crystal	symmetry	functional	remark	result
C4LaSr	I41/amd	revTPSS	-	unit cell volume (24 atoms) 422.6 Å³
MnO6SnSr2	Fm-3m	r²SCAN+U	-	unit-cell volume 484.8 Å³; number of formula units Z 4
AsCMo3	Cmcm	PET-OMAD-S (machine-learned potential)	-	volume of the conventional unit cell (Z = 4) 267.0 Å³
Cd3HgS3Se	Pm	SevenNet-l3i5 (machine-learned potential)	-	volume of the unit cell 218.8 Å³; number of formula units Z 1
Cd3MgS7Zn3	R3m	r²SCAN+D4	-	unit cell volume (hexagonal axes, 42 atoms) 931.0 Å³; volume per atom 22.17 Å³
Ba2MnMoSe6	I4/m	DFT-PBEsol	not the ground state; doubtful	volume of the unit cell (20 atoms) 491.1 Å³; volume per atom 24.56 Å³
Al4N5Sc	R3m	DFT-r2SCAN	-	volume of the conventional unit cell (hexagonal axes) 645.6 Å³; number of formula units Z 6
calcium hydride (CaH2)	Fm-3m	DFT-PBEsol	-	unit cell volume (Z = 4) 154.4 Å³
Li8Pd	I4/mmm	DFT-r2SCAN	-	unit-cell volume 313.1 Å³; number of atoms in the cell 18; volume per atom 17.39 Å³
BrCaNSr	R-3m	DFT-PBEsol	-	unit cell volume (hexagonal axes, 24 atoms) 521.1 Å³; volume per atom 21.71 Å³
bct indium	-	SevenNet-0 (machine-learned potential)	doubtful	unit-cell volume (2 atoms) 55.33 Å³
Ir6MnRh	Fmmm	MACE-MPA-0 (machine-learned potential)	-	unit cell volume 454.2 Å³; number of atoms in the cell 32
Cs2B12Br12	R-3	r²SCAN+rVV10	-	unit cell volume (hexagonal axes, 156 atoms) 3883 Å³
AsGe2S2	C2/m	rev-vdW-DF2	-	unit cell volume 479.6 Å³; number of atoms in the cell 20
Ga2AlP2As	P3m1	DFT-PBE	-	volume of the conventional unit cell (Z = 1) 130.6 Å³
C2H2N2O	Pnma	MACE-MPA-0+D3(BJ) (machine-learned potential)	-	volume of the unit cell (28 atoms) 328.4 Å³